r2SCAN predicts that the vanadium aluminum germanide V2Al5Ge5 (Cmcm) has a wavelength (dip in reflectance) of 720 nm and a reflectance (dip in reflectance) of 53 %.
r2SCAN gives the strontium palladium phosphide Sr2Pd3P3 (Immm) a wavelength (dip in reflectance) of 550 nm and a reflectance (dip in reflectance) of 35 %.
r2SCAN predicts that intermetallic La2MgIr2Al (Ibam) has a wavelength (dip in reflectance) of 560 nm and a reflectance (dip in reflectance) of 46 %.
r2SCAN predicts that inverse Heusler Mn2CoSi (F-43m) has a wavelength (dip in reflectance) of 410 nm and a reflectance (dip in reflectance) of 50 %.
r2SCAN predicts that TaVB2 (Amm2) has a wavelength (dip in reflectance) of 470 nm and a reflectance (dip in reflectance) of 44 %.
r2SCAN gives Cu3AsS4 (I-42m) a wavelength (dip in reflectance) of 740 nm and a reflectance (dip in reflectance) of 24 %.
r2SCAN predicts that the scandium rhenium oxide ScRe2O6 (P21/c) has a wavelength (dip in reflectance) of 520 nm and a reflectance (dip in reflectance) of 11 %.
r2SCAN predicts that Ca2PdSi2 (C2/m) has a wavelength (dip in reflectance) of 690 nm and a reflectance (dip in reflectance) of 39 %.